DFT results

When Sc5Te [P4/mmm, #123] is calculated with DFT-r2SCAN, the resistivity–mean free path product along the worst axis is 51.0 ×10⁻¹⁶ Ω m² and the degree of transport spin polarisation is 13 %.

When V2CrNi [P4/mmm] is calculated with DFT-r2SCAN, the resistivity–mean free path product along the worst axis is 18.0 ×10⁻¹⁶ Ω m² and the degree of transport spin polarisation is 5 %.

When NbMoPd4 [Pmmm, #47] is calculated with DFT-r2SCAN, the resistivity–mean free path product along the worst axis is 18.7 ×10⁻¹⁶ Ω m².

We ran DFT-r2SCAN on Ba2PtCu6Ga [R-3m, #166] and found that its resistivity–mean free path product along the worst axis is 23.1 ×10⁻¹⁶ Ω m².

We ran DFT-r2SCAN on Sc3HfNi8 [R3m, #160] and found that its resistivity–mean free path product along the worst axis is 18.6 ×10⁻¹⁶ Ω m².

When Ba3Sc2O7 [I4/mmm, #139] is calculated with DFT-r2SCAN, the resistivity–mean free path product along the worst axis is 44.7 ×10⁻¹⁶ Ω m² and the degree of transport spin polarisation is -100 %.

We ran DFT-r2SCAN on Pd2As [Amm2] and found that its resistivity–mean free path product along the worst axis is 14.2 ×10⁻¹⁶ Ω m².

When HfTiB4 [P6/mmm, #191] is calculated with DFT-r2SCAN, the resistivity–mean free path product along the worst axis is 28.9 ×10⁻¹⁶ Ω m².

When SrPdGa2 [R-3m, #166] is calculated with DFT-r2SCAN, the resistivity–mean free path product along the worst axis is 35.0 ×10⁻¹⁶ Ω m² and the degree of transport spin polarisation is -2 %.

We ran DFT-r2SCAN on CaPtInSn [C2/m, #12] and found that its resistivity–mean free path product along the worst axis is 27.4 ×10⁻¹⁶ Ω m².

When Y3Mg3CuGe2 [P-62m, #189] is calculated with DFT-r2SCAN, the resistivity–mean free path product along the worst axis is 141 ×10⁻¹⁶ Ω m².

We ran DFT-r2SCAN on Y4ScIn3 [R-3m, #166] and found that its resistivity–mean free path product along the worst axis is 57.2 ×10⁻¹⁶ Ω m².